Simulation summary

Task: estimate the r2SCAN+rVV10 result for Na2TiCl6 (space group R-3).
Answer: electric field gradient Vzz at Na 0.29 ×10²¹ V/m², ηQ(Na) 0.00, Na quadrupolar coupling constant CQ (absolute value) 0.734 MHz, position of the highest-frequency peak in the sodium NQR spectrum 0.367 MHz, electric field gradient Vzz at Ti 0.079 ×10²¹ V/m² and ηQ(Ti) 0.00

Q: What does HSE give for a zirconium atom occupying a thulium lattice site (Zr_Tm) in perovskite TmLaO3 (remark: 4f levels left out)?
A: The donor level (+/0) above Ev is 5.40 eV, the donor level (+/0) below Ec is 1.05 eV, the transition level (0/2-) above Ev is 5.55 eV, the transition level (0/2-) below Ec is 0.90 eV, the triple acceptor level (2-/3-) above Ev is 5.79 eV and the triple acceptor level (2-/3-) below Ec is 0.65 eV.

Task: estimate the r²SCAN result for TmTaO4 (space group P2/c).
Answer: r.m.s. amplitude of vibration of thulium parallel to the a axis at 298 K 0.060 angstrom, Tm rms displacement from equilibrium along b, ⟨u_b²⟩^(1/2), at 298 K 0.064 angstrom, r.m.s. amplitude of thermal vibration of Tm along the c-axis at T = 298 K 0.061 angstrom, r.m.s. amplitude of vibration of tantalum parallel to the a axis at 298 K 0.055 angstrom, Ta rms displacement from equilibrium along b, ⟨u_b²⟩^(1/2), at 298 K 0.058 angstrom and r.m.s. amplitude of thermal vibration of Ta along the c-axis at T = 298 K 0.052 angstrom

Task: estimate the r²SCAN result for HfTi2V (space group P4/mmm).
Answer: intensity reflection coefficient at 450 nm 47 %, intensity reflection coefficient at 550 nm 48 %, intensity reflection coefficient at 633 nm 49 % and intensity reflection coefficient at 650 nm 50 %

Task: estimate the r2SCAN+rVV10 result for monoclinic Y4GeTe4 (space group C2/m, no. 12).
Answer: DOS-weighted average of E − EF over occupied Te 5s states -11.14 eV, occupation n_5p per Te atom 4.6 and DOS-weighted average of E − EF over occupied Te 5p states -2.72 eV

Q: What does r²SCAN give for tetragonal InLa2O2 (space group I4/mmm, no. 139)?
A: The elastic stiffness constant C11 is 116 GPa, the elastic stiffness constant C12 is 35.5 GPa, the elastic stiffness constant C13 is 33.2 GPa, the elastic stiffness constant C33 is 77.7 GPa, the elastic stiffness constant C44 is 22.2 GPa and the elastic stiffness constant C66 is 52.4 GPa.

Q: What does r²SCAN give for monoclinic ScY3As4 (space group P2/c, no. 13)?
A: The N(EF) is 0.080 per eV per atom.

Q: What does MS2 give for hexagonal V2HfB6 (space group P6/mmm, no. 191)?
A: The formation energy per atom is -0.74 eV atom⁻¹.

Task: estimate the r²SCAN result for monoclinic Cr4O2SeS (space group Pm, no. 6).
Answer: effective mass of holes at 24° to the bc-plane normal 1.6 m_0, m*h (2° off [10−1]) 2.4 m_0 and b-axis hole effective mass 3.8 m_0

Q: What does r2SCAN+rVV10 give for the (10-1) facet of monoclinic Ba2SiSe4 (space group P2_1/m, no. 11)?
A: The surface energy γ is 0.36 J/m².

Task: estimate the r²SCAN result for monoclinic NiBa2P3 (space group P2_1/c, no. 14).
Answer: orbital-resolved DOS at EF for Ba 5d (eV⁻¹ per Ba atom) 0.30, orbital-resolved DOS at EF for Ni 3d (eV⁻¹ per Ni atom) 0.84 and orbital-resolved DOS at EF for P 3p (eV⁻¹ per P atom) 0.41

Task: estimate the r²SCAN result for Au5Cu (space group P4/mmm).
Answer: basal-plane ρe-ph at room temperature 3.179 uOhm cm, c-axis electron-phonon resistivity at room temperature 3.480 uOhm cm, λep 0.222 and electron mean free path (EMFP) at room temperature 27.64 nm

Task: estimate the r2SCAN+U result for trirutile-type Li2MoF6 (space group P42/mnm).
Answer: electric field gradient Vzz at Li -0.055 ×10²¹ V/m², ηQ(Li) 0.03, Li quadrupolar coupling constant CQ (absolute value) 0.053 MHz, position of the highest-frequency peak in the lithium NQR spectrum 0.026 MHz, electric field gradient Vzz at Mo -15.7 ×10²¹ V/m² and ηQ(Mo) 0.08

Task: estimate the r2SCAN+rVV10 result for HfTiBi4 (space group I422).
Answer: bulk elastic modulus 83 GPa

Task: estimate the r²SCAN result for Y5P4Se (space group Immm).
Answer: shortest Y–P bond length 2.76 angstrom and shortest Y–Se bond length 2.84 angstrom

Q: What does r²SCAN give for orthorhombic ordered Hg0.25Cd0.75O (space group Pmmm, no. 47)?
A: The maximum distance from Hg to its first-shell neighbors is 2.435 angstrom.

Q: What does r²SCAN give for triclinic Pt2Pd7Fe2 (space group P-1, no. 2)?
A: The elastic stiffness constant C11 is 309 GPa, the elastic stiffness constant C12 is 144 GPa, the elastic stiffness constant C13 is 143 GPa, the elastic stiffness constant C22 is 287 GPa, the elastic stiffness constant C23 is 158 GPa and the elastic stiffness constant C33 is 282 GPa.

Task: estimate the r2SCAN+U result for Sr16Ti12O39 (space group P1).
Answer: elastic stiffness constant C44 78.2 GPa, elastic stiffness constant C55 79.0 GPa, elastic stiffness constant C66 102 GPa, elastic stiffness constant C14 0.5 GPa, elastic stiffness constant C15 -0.1 GPa and elastic stiffness constant C16 -0.2 GPa

Task: estimate the r2SCAN+rVV10 result for tetragonal GaCr4 (space group I4/m, no. 87) (remark: doubtful: it includes the strain energy of another functional's geometry).
Answer: formation energy per atom 0.18 eV atom⁻¹

Q: What does WC give for rhombohedral CaSr2B6O12 (space group R-3, no. 148) (on the lattice of Ba2CaB6O12)?
A: The CBM effective mass is 0.56 m_0.

Task: estimate the HSE result for monoclinic C5RuSe5 (space group C2/c, no. 15) (remark: doubtful: it includes the strain energy of another functional's geometry).
Answer: formation energy per atom 1.07 eV atom⁻¹

Q: What does r²SCAN give for rhombohedral Re2CdBa4O12 (space group R3m, no. 160)?
A: The calculated direct band gap with SOC is 2.31 eV.

Q: What does r2SCAN with HSE06 band edges give for a tin self-interstitial (Sn_i) in rhombohedral RbSn2P3O12 (space group R-3, no. 148) (remark: further charges may be stable)?
A: The transition level (4+/2+) above Ev is 0.97 eV, the transition level (4+/2+) below Ec is 4.73 eV, the transition level (2+/0) above Ev is 3.66 eV and the transition level (2+/0) below Ec is 2.04 eV.

Q: What does r2SCAN+rVV10 give for C10H18Cu2N4O10 (space group P-1)?
A: The electric field gradient Vzz at Cu is -8.24 ×10²¹ V/m², the ηQ(Cu) is 0.30, the Cu quadrupolar coupling constant CQ (absolute value) is 43.8 MHz and the position of the highest-frequency peak in the copper NQR spectrum is 22.3 MHz.

Q: What does r²SCAN give for orthorhombic Lu2BaO4 (space group Cmcm, no. 63) (at 600 K)?
A: The lattice thermal conductivity along the a axis is 4.7 W m-1 K-1, the lattice thermal conductivity κl in the b direction is 3.1 W m-1 K-1 and the κph ∥ c is 3.0 W m-1 K-1.

Task: estimate the HSE12 result for a platinum atom occupying a palladium lattice site (Pt_Pd) in tetragonal Tl2Pd (space group I4/mcm, no. 140) (1 in 8).
Answer: density of states within about 0.4 eV of the Fermi energy 0.318 states/eV per atom

Task: estimate the r2SCAN+rVV10 result for tetragonal Sn2AgSe4 (space group I-4, no. 82).
Answer: DOS-weighted average of E − EF over occupied Se 4p states -3.51 eV

Q: What does r2SCAN+rVV10 give for NbAsPCl13 (space group Cmc21)?
A: The energy above the ground-state hull is 6 meV/atom, the cohesion energy is 3.06 eV atom⁻¹ and the ρ is 2.47 g/cm³.

Task: estimate the r²SCAN result for CuAlCr4Se8 (space group F-43m) (at 600 K).
Answer: cubic anharmonic force as a percentage of the harmonic force at classical thermal displacements 24, percentage contribution of four-phonon processes to the scattering of heat-carrying phonons 10 and percentage of κ_lat carried by phonon coherences 5

Q: What does r²SCAN give for hexagonal PtLi2 (space group P6/mmm, no. 191)?
A: The electric field gradient Vzz at Li is 0.05 ×10²¹ V/m², the ηQ(Li) is 0.00, the Li quadrupolar coupling constant CQ (absolute value) is 0.048 MHz and the position of the highest-frequency peak in the lithium NQR spectrum is 0.024 MHz.

Q: What does HSE give for Se on Al's site in amorphous Al2O3 (remark: this method missed its lab check; a learned potential made the glass)?
A: The std. dev. over sites, vertical level vs. VBM, +3 → +2 is 1.04 eV, the std. dev. over sites, vertical level vs. VBM, +2 → +1 is 0.44 eV and the std. dev. over sites, vertical level vs. VBM, 0 → +1 is 0.49 eV.

Task: estimate the r²SCAN result for triclinic Ga5Au7 (space group P-1, no. 2).
Answer: intensity reflection coefficient at 450 nm 65 %, intensity reflection coefficient at 550 nm 72 %, intensity reflection coefficient at 633 nm 73 % and intensity reflection coefficient at 650 nm 73 %